| crystal | theory | result |
|---|---|---|
| KNbO₃/NaTaO₃ heterostructure, strained to SrTiO₃ (001) | a dielectric-dependent hybrid + spin-orbit coupling | valence band lineup (KNbO₃ measured from NaTaO₃) 0.339 eV; calculated band gap of KNbO₃ 2.983 eV; calculated band gap of NaTaO₃ 4.452 eV |
| PbHf0.25Ti0.75O3/LaGa0.25Sc0.75O3 on LaGa0.25Sc0.75O3(001) | a dielectric-dependent hybrid + spin-orbit coupling | valence band lineup (PbHf₀.₂₅Ti₀.₇₅O₃ measured from LaGa₀.₂₅Sc₀.₇₅O₃) 0.983 eV; calculated band gap of PbHf₀.₂₅Ti₀.₇₅O₃ 2.501 eV; calculated band gap of LaGa₀.₂₅Sc₀.₇₅O₃ 6.390 eV |
| BiScO₃/Sr₀.₅Pb₀.₅SnO₃ heterostructure, strained to BiScO₃ (001) | a dielectric-dependent hybrid + spin-orbit coupling | valence band lineup (BiScO₃ measured from Sr₀.₅Pb₀.₅SnO₃) 0.237 eV; calculated band gap of BiScO₃ 3.488 eV; calculated band gap of Sr₀.₅Pb₀.₅SnO₃ 3.327 eV |
| SrTiO₃/K₀.₅Na₀.₅NbO₃ heterostructure, strained to LSAT (001) | a dielectric-dependent hybrid + spin-orbit coupling | valence band lineup (SrTiO₃ measured from K₀.₅Na₀.₅NbO₃) 0.229 eV; calculated band gap of SrTiO₃ 3.533 eV; calculated band gap of K₀.₅Na₀.₅NbO₃ 3.191 eV |